According to DFT-r2SCAN, LaY2In [Immm, orthorhombic] has a unit cell volume of 256.3 Å³ and a number of atoms in the cell of 8.
At the MACE-MPA-0 (machine-learned potential) level, CaMgAl2O5 [Cm] shows a cell volume V of 394.7 Å³ and a number of formula units Z of 4.
According to optB86b-vdW, antiperovskite Y3SnC has a conventional cell volume (Z = 1) of 114.6 Å³.
According to DFT-r2SCAN, CoNiCu3 [I4mm] has a unit-cell volume of 111.1 Å³, a number of formula units Z of 2 and a volume per atom of 11.11 Å³.